| compound | symmetry | system | functional | computed Eg [eV] | lab value |
|---|---|---|---|---|---|
| tetragonal SbBO4 | I-4, no. 82 | - | DFT-r2SCAN | 3.47 | - |
| cubic Sn2Rb2O3 | I2_13, no. 199 | - | r2SCAN+rVV10 | 1.61 | - |
| cubic YLa3 | Pm-3m, no. 221 | - | r2SCAN+rVV10 | 0.00 | YLa3 (hexagonal): band gap = 0 eV (a metal, no gap) |
| orthorhombic SrGeO4H2 | Fdd2, no. 43 | - | r2SCAN+rVV10 | 4.47 | - |
| orthorhombic K5RbO2Cl2 | Amm2, no. 38 | - | DFT-HSE06 | 2.32 | - |
| low cristobalite (SiO2) | - | - | DFT-PBE | 5.51 | SiO2 (amorphous, fused silica): band gap = 9.0 eV (298 K) |
| D022 Al3Ta | - | at 6 GPa | DFT-PBE | 0.00 | Al3Ta (I4/mmm) at ambient pressure: band gap = 0 eV (metallic, no gap) |
| BN | F-43m | +1.5% uniaxial strain along [110] | GW (G0W0@PBE) | 5.82 | unstrained BN (cubic, F-43m): band gap = 6.2 eV (indirect) |